Calculated properties

formula & space group & case & method & remark & result & measured \\
\hline
Co$_{3}$GeSi$_{2}$ & P$\bar{3}$m1, trigonal & - & PBEsol+DMFT & - & Sommerfeld constant 21.828 mJ/(mol K²) & - \\
LiAlH4 & Cmmm & - & harmonic phonons in HSE06 (as a correction to r2SCAN's) & - & upper edge divided by lower edge of the lowest-frequency gap in the HSE06 phonon spectrum (set to 1 without a gap) 1.02; ZPE (HSE06) 153.0 meV/atom; vibrational entropy at 298 K (HSE06) 57.0 J/(mol K); HSE06 harmonic constant-volume heat capacity C$_{V}$ at 298 K 64.8 J/(mol K) & LiAlH4 (P21/c): standard entropy = 78.7 J/(mol K) (298 K), heat capacity = 83 J/(mol K) \\
Ag$_{2}$AuF$_{8}$Hg & P$\bar{1}$, triclinic & - & r2SCAN meta-GGA & - & energy above hull (E$_{hull}$) 59 meV/atom; cohesive energy of the solid 2.71 eV/atom; DOS at E$_{F}$ 0.40 per eV per atom; bare electronic specific heat coefficient γ 11.3 mJ/(mol K²); density 7.21 g/cm^3; formation enthalpy with spin-orbit coupling -1.330 eV/atom & - \\
Co$_{4}$GaGe$_{3}$ & R3, rhombohedral & - & r2SCAN meta-GGA & - & energy above hull (E$_{hull}$) 39 meV/atom; cohesive energy of the solid 4.26 eV/atom; DOS at E$_{F}$ 0.19 per eV per atom; bare electronic specific heat coefficient γ 3.60 mJ/(mol K²); density 8.87 g/cm^3 & - \\
Al$_{6}$Co$_{5}$Pt & Cmmm, orthorhombic & - & PBEsol+DMFT & - & Sommerfeld constant 38.11 mJ/(mol K²) & - \\
As$_{3}$Ca$_{2}$Cu$_{4}$Ge & P$\bar{4}$m2, tetragonal & - & r2SCAN meta-GGA & - & energy above hull (E$_{hull}$) 25 meV/atom; cohesive energy of the solid 3.78 eV/atom; DOS at E$_{F}$ 0.29 per eV per atom; bare electronic specific heat coefficient γ 6.8 mJ/(mol K²); density 6.02 g/cm^3 & - \\
ordered PtS$_{0.5}$Se$_{0.5}$ & P$\bar{4}$m2, tetragonal & - & DFT (PBEsol) & - & lowest optical phonon frequency at Γ (imaginary shown as negative) 97.47 1/cm; orientation-averaged linear thermal expansion coefficient α$_{L}$(300 K) 3.315 ppm/°C; linear thermal expansion coefficient perpendicular to the c axis at 300 K 1.481 ppm/°C; α$_{c}$ at 300 K 6.983 ppm/°C; average Grüneisen parameter at 300 K 0.643; constant-pressure heat capacity at 300 K 45.08 J/(mol K) & - \\
Se$_{2}$V$_{3}$ & I4/mmm, tetragonal & on the lattice of V3S2 & PBEsol+DMFT & - & Sommerfeld constant 8.795 mJ/(mol K²) & - \\
Pd$_{9}$PtZn$_{2}$ & P4/mmm, tetragonal & - & r2SCAN meta-GGA & - & energy above hull (E$_{hull}$) 23 meV/atom; cohesive energy of the solid 4.03 eV/atom; DOS at E$_{F}$ 1.22 per eV per atom; bare electronic specific heat coefficient γ 34.4 mJ/(mol K²); density 12.12 g/cm^3; formation enthalpy with spin-orbit coupling -0.233 eV/atom & - \\
a-Si$_{0.4}$C$_{0.6}$ (2.815 g/cm3) & - & - & r2SCAN+rVV10 & a learned potential made the glass & lattice vibrational entropy at 300 K 1.152 k_B per atom; zero point energy E$_{ZP}$ 109 meV/atom & - \\
α-C$_{2}$SiTi$_{3}$ & - & - & PBEsol+DMFT at 600 K with a fixed double counting & - & DMFT magnetic-ion character of the band-edge states (lesser of the two edge values, 0 if there is no gap or a broad band defines it) 0.00 %; electronic heat capacity coefficient by DMFT 6.72 mJ/(mol K²) & Sommerfeld coefficient = 5.208 mJ/(mol K²) \\
zinc-blende MnN & - & - & DFT (PBEsol) & - & orientation-averaged linear thermal expansion coefficient α$_{L}$(300 K) 1.375 ppm/°C; average Grüneisen parameter at 300 K 0.365; constant-pressure heat capacity at 300 K 37.66 J/(mol K); absolute entropy at 298.15 K 36.86 J/(mol K) & - \\
P$_{2}$Pd$_{7}$Sn & I4/mmm, tetragonal & - & r2SCAN meta-GGA & - & energy above hull (E$_{hull}$) 16 meV/atom; cohesive energy of the solid 4.40 eV/atom; DOS at E$_{F}$ 0.47 per eV per atom; bare electronic specific heat coefficient γ 11.2 mJ/(mol K²); density 9.90 g/cm^3; formation enthalpy with spin-orbit coupling -0.518 eV/atom & - \\
fluorite-type CoSi2 & Fm-3m & - & PET-OMAD-S (machine-learned potential) & - & orientation-averaged linear thermal expansion coefficient α$_{L}$(300 K) 6.425 ppm/°C; average Grüneisen parameter at 300 K 1.341; constant-pressure heat capacity at 300 K 63.69 J/(mol K); absolute entropy at 298.15 K 59.34 J/(mol K) & linear thermal expansion coefficient = 10.14 10⁻⁶/K, heat capacity = 65.47 J/(mol K) (298.15 K), standard entropy = 15.3 cal/(mol K) (CaF2 type, 298 K) \\
Cu$_{6}$O$_{8}$Zn & Fm$\bar{3}$m, cubic & - & PBEsol+DMFT & - & Sommerfeld constant 49.02 mJ/(mol K²) & - \\
ordered BaPd$_{3}$In$_{0.5}$Ga$_{0.5}$ & R$\bar{3}$, rhombohedral & - & r2SCAN meta-GGA & - & energy above hull (E$_{hull}$) 54 meV/atom; cohesive energy of the solid 4.01 eV/atom; DOS at E$_{F}$ 0.23 per eV per atom; bare electronic specific heat coefficient γ 2.70 mJ/(mol K²); density 8.14 g/cm^3 & - \\
CoCuNi$_{2}$ & R3m, rhombohedral & - & r2SCAN meta-GGA & - & energy above hull (E$_{hull}$) 62 meV/atom; cohesive energy of the solid 4.43 eV/atom; DOS at E$_{F}$ 0.90 per eV per atom; bare electronic specific heat coefficient γ 8.48 mJ/(mol K²); density 9.23 g/cm^3 & - \\
MoRu2 & P63/mmc & - & r2SCAN meta-GGA & - & energy above hull (E$_{hull}$) 282 meV/atom; cohesive energy of the solid 5.84 eV/atom; DOS at E$_{F}$ 1.11 per eV per atom; bare electronic specific heat coefficient γ 7.86 mJ/(mol K²); density 11.17 g/cm^3 & - \\
VNb & Imma & - & PBEsol+DMFT & - & Sommerfeld constant 10.604 mJ/(mol K²) & Nb0.5V0.5 (alloy, Im-3m): Sommerfeld coefficient = 8.16 mJ/(mol K²) \\
Ir$_{5}$NbTi$_{2}$ & Pbam, orthorhombic & - & r2SCAN meta-GGA & - & energy above hull (E$_{hull}$) 69 meV/atom; cohesive energy of the solid 7.19 eV/atom; DOS at E$_{F}$ 0.52 per eV per atom; bare electronic specific heat coefficient γ 9.92 mJ/(mol K²); density 15.92 g/cm^3; formation enthalpy with spin-orbit coupling -0.753 eV/atom & - \\
fluorite-type Ga$_{2}$Pt & - & - & r2SCAN meta-GGA & - & energy above hull (E$_{hull}$) 0.0 meV/atom; cohesive energy of the solid 4.42 eV/atom; DOS at E$_{F}$ 0.36 per eV per atom; bare electronic specific heat coefficient γ 2.52 mJ/(mol K²); density 10.63 g/cm^3; formation enthalpy with spin-orbit coupling -0.618 eV/atom & - \\
GaTe$_{2}$Tl & I4/mcm, tetragonal & - & r2SCAN+rVV10 & - & heat capacity at constant volume (50 K) 58.8 J/(mol K); heat capacity at constant volume (100 K) 82.4 J/(mol K); heat capacity at constant volume (200 K) 94.4 J/(mol K); heat capacity at constant volume (298 K) 97.2 J/(mol K); heat capacity at constant volume (600 K) 99.2 J/(mol K); heat capacity at constant volume (1000 K) 99.6 J/(mol K) & - \\
N$_{2}$TaV & Pmn2$_{1}$, orthorhombic & - & PBEsol+DMFT & - & Sommerfeld constant 5.888 mJ/(mol K²) & - \\
Ca$_{4}$P$_{2}$Te & I$\bar{4}$2d, tetragonal & - & r2SCAN+rVV10 & - & heat capacity at constant volume (50 K) 45.5 J/(mol K); heat capacity at constant volume (100 K) 107.8 J/(mol K); heat capacity at constant volume (200 K) 151.9 J/(mol K); heat capacity at constant volume (298 K) 163.8 J/(mol K); heat capacity at constant volume (600 K) 171.5 J/(mol K); heat capacity at constant volume (1000 K) 173.6 J/(mol K) & - \\